Hf3Rh4In (space group #166) by OFR2 => electronic DOS in a window of about ±0.4 eV centered on the Fermi energy 0.691 states/eV per atom
Ag7In2Ga2Sn (space group #65), Cd_{Ag} defect (next to 8 Ag and 4 Sn), substituted fraction x = 1/14 by DFT (LDA) => electronic DOS in a window of about ±0.4 eV centered on the Fermi energy 0.314 states/eV per atom
Nb2Co2GeGa (space group #26) by DFT (PBEsol) => electronic DOS in a window of about ±0.4 eV centered on the Fermi energy 0.722 states/eV per atom
CaPd3Ge2 (space group #194), Va_{Pd}^{0} defect (12-fold site), supercell of 36 atoms by DFT (PBEsol) => electronic DOS in a window of about ±0.4 eV centered on the Fermi energy 0.441 states/eV per atom